DFT results

Calculations on BaMgAg (P4/nmm, tetragonal) with DFT-PBEsol yield a unit-cell volume (Z = 2) of 180.8 Å³ and a volume per atom of 30.13 Å³.